Calculated properties

CuZn2InS4 (I-4) by r²SCAN => theoretical VBM–CBM gap 1.16 eV
GdYIn2Al4 (P4/mmm, #123), superlattice period 1 + 1 by HSE => theoretical VBM–CBM gap 0.00 eV